{"formula": "monoclinic Pd6MgAs2", "sg": "C2/m", "xc": "DFT-r2SCAN", "unscreened intraband plasma energy [eV]": 4.29, "smallest eigenvalue of the unscreened plasma frequency tensor [eV]": 3.41, "plasmonic quality factor −ε_1/ε_2 at 633 nm": 0.31, "total solar absorptance of an opaque surface [%]": 39, "luminous transmittance T_lum for a 10 nm thin film [%]": 34, "spectral width of the indefinite-permittivity range [eV]": 0.00}
{"formula": "NaBa2Ni3O6", "sg": "C2/m", "xc": "r2SCAN+U", "K/μ": 2.18, "longitudinal wave velocity [km/s]": 4.97, "sound velocity v_T (shear mode) [km/s]": 2.65, "average sound velocity [km/s]": 2.96, "Debye characteristic temperature [K]": 366, "theoretical minimum κ_L [W/(m·K)]": 0.99}
{"formula": "triclinic Bi2Ba4O9", "sg": "P-1", "xc": "r2SCAN+SOC", "remark": "The undoped crystal's own electrons and holes change the coefficient by 10 μV/K or more up to 10¹⁸ per cm³ at 900 K, and the second set's often at heavier doping and lower temperature too. Those values hang on the gap, and on giving electrons and holes the same relaxation time. r2SCAN usually makes a gap too narrow; The holes are so heavy that they may hop rather than move in bands, which the calculation assumes", "S (undoped, 900 K) [μV K⁻¹]": -753}
{"formula": "tetragonal Co2CuF6", "sg": "P42/mnm", "xc": "r2SCAN+U", "shortest Cu–F bond length [Å]": 1.92, "shortest Co–F bond length [Å]": 1.98}
{"formula": "tetragonal Bi4Ba10O3", "sg": "I4/mmm", "xc": "r2SCAN+rVV10", "plasma frequency [eV]": 2.02, "RMS Fermi velocity [×10⁵ m/s]": 3.41, "λ × ρ_0 [×10⁻¹⁶ Ω m²]": 43.6, "minimum unscreened plasma frequency [eV]": 0.86, "largest principal value of ω_p [eV]": 2.39, "resistivity × MFP along the best axis [×10⁻¹⁶ Ω m²]": 31.4}
{"formula": "monoclinic Ti8Cu3S16", "sg": "C2/m", "xc": "DFT-r2SCAN", "atomic volume [Å^3/atom]": 17.5}
{"formula": "rhombohedral AlLaF6", "sg": "R-3m", "xc": "DFT-r2SCAN", "E_form [eV atom⁻¹]": -4.15}
{"formula": "Ba4In4As3P", "sg": "Pm", "xc": "DFT-PBEsol", "E_form [eV atom⁻¹]": -0.82}
{"formula": "cubic NbSI", "sg": "F-43m", "xc": "DFT-r2SCAN", "T_Curie [K]": 8.5, "magnetic ordering temperature in the mean-field approximation [K]": 232, "θ_CW [K]": 232, "magnon band width [meV]": 440}
{"formula": "trigonal Hf2YP3", "sg": "P-3m1", "xc": "DFT-r2SCAN", "ρ × λ (worst axis) [×10⁻¹⁶ Ω m²]": 23.3}
{"formula": "As2P", "sg": "C2/m", "xc": "HSE06+SOC", "S (undoped, τ ∝ 1/DOS, 900 K) [μV K⁻¹]": -398}
{"formula": "monoclinic Nb5RhTe12", "sg": "C2/m", "xc": "r2SCAN+rVV10", "magnetization M [μB per atom]": 0.06}
{"formula": "orthorhombic SnMgAsP", "sg": "I212121", "case": "substitutional Cr impurity at the Sn site (Cr_Sn), at the chemical potential limit most favorable to the defect", "xc": "r2SCAN+rVV10 with HSE06 band edges", "formation energy at the VBM for charge state +2 [eV]": 2.33, "formation energy at the VBM for charge state +1 [eV]": 1.77, "formation energy at the VBM for charge state 0 [eV]": 1.88, "formation energy at the VBM for charge state -1 [eV]": 3.02, "formation energy at the VBM for charge state -2 [eV]": 4.81, "formation energy at the VBM for charge state -3 [eV]": 7.18}
{"formula": "AgAlTeSe", "sg": "I212121", "case": "electrons", "xc": "r2SCAN+SOC", "peak τ-scaled power factor σS²/τ at 300 K [×10¹⁰ W/(m K² s)]": 1.6, "peak τ-scaled power factor σS²/τ at 600 K [×10¹⁰ W/(m K² s)]": 4.4, "peak τ-scaled power factor σS²/τ at 900 K [×10¹⁰ W/(m K² s)]": 8.0}
{"formula": "La4Al6O15", "sg": "C2/c", "xc": "DFT-r2SCAN", "shortest Al–O bond length [Å]": 1.74, "shortest La–O bond length [Å]": 2.34}
{"formula": "orthorhombic V2MoO8(010) with a rhombohedral Al2O3(0001) overlayer", "xc": "r2SCAN+rVV10 with HSE06 band edges", "valence band offset of Al2O3 with respect to V2MoO8 [eV]": 0.66, "conduction band offset of Al2O3 with respect to V2MoO8 [eV]": 6.91}